First-principles data

## CdHg5Cs2 in Cmcm, no. 63
r2SCAN+rVV10 results
magnetic moment: 0.00 μB per formula unit

## Gd2Ge2O7 in P41212, no. 92
HSE06 results
remark: the magnetic order is undecided
net magnetic moment: 0.00 μB per formula unit